Calculations on FePt9W2 in #123 with PBEsol+SOC (remark: another spin order may be lower) yield a total spin moment per formula unit of 2.95 μB. With r2SCAN+rVV10, we obtain for Cs3Sb2 in #15 a net magnetic moment of 1.0 μB per formula unit. With DFT-r2SCAN, we obtain for InAlWO6 in P42nm a total magnetic moment per formula unit of 0.00 μB. With r2SCAN+rVV10, we obtain for Br4Cl2SeTl2 in #139 a total spin moment of 0.00 μB per formula unit. With DFT-r2SCAN, we obtain for NdMgCu4 in F-43m (remark: 4f moments left out) a total spin moment per formula unit of 0.00 μB. Calculations on Zn2ScTe4 in R-3m with r2SCAN+rVV10 yield a magnetic moment of 0.00 μB/formula unit. Calculations on B6S12SnSr2 in #9 with DFT-r2SCAN yield a total spin moment per formula unit of 0.00 μB. With DFT-PBEsol, we obtain for AsBaCsP6 in #11 a total spin moment of 0.00 μB per formula unit. Calculations on Cu3Cr2MnO6 in C2/m with PBE+U (remark: another spin order may be lower) yield a net moment per formula unit of 10.00 μB. Calculations on O6Pb2RuTa in #225 with DFT-PBEsol (remark: another spin order may be lower) yield a total spin moment per formula unit of 0.99 μB. With rev-vdW-DF2, we obtain for GaO3Sb in #148 a net magnetic moment of 0.00 μB per formula unit. Calculations on BHS in #82 with DFT-r2SCAN yield a net moment per formula unit of 0.00 μB. Calculations on CsI6Pa in #166 with r2SCAN+rVV10 yield a net moment of 0.00 μB/formula unit. Calculations on Mn4O9Re2 in #165 with DFT-r2SCAN yield a magnetic moment of 0.03 μB per formula unit. With DFT-r2SCAN, we obtain for BaH4Pd2 in #139 a net magnetic moment of 0.00 μB per formula unit. Calculations on MgRb2S4Si in #5 with r2SCAN+rVV10 yield a total spin moment per formula unit of 0.00 μB. With DFT-PBE, we obtain for LaRhSi in P4/nmm a net moment of 0.00 μB/formula unit. With vdW-DF3-opt2, we obtain for garnet-type Al2Co3O12Si3 (remark: in its own antiferromagnetic order) a magnetic moment per formula unit of 0.00 μB. With DFT-HSE06, we obtain for Mn2NbTe4 in C2/m (remark: another spin order may be lower) a magnetic moment per formula unit of 8.99 μB. With r2SCAN+rVV10, we obtain for Cu2GeMgTe4 in #121 a magnetic moment of 0.00 μB per formula unit. Calculations on Fe2Mn2Ni in I4mm with DFT-PBEsol (remark: not the ground state) yield a magnetic moment of 7.68 μB per formula unit. With DFT-HSE06, we obtain for C2LaO6Y in #8 a magnetic moment of 0.00 μB per formula unit. Calculations on P2PoS5Sr2 in #2 with DFT-r2SCAN yield a magnetic moment per formula unit of 0.00 μB. Calculations on Cu7O8 in #71 with DFT-r2SCAN yield a magnetic moment of 2.93 μB per formula unit.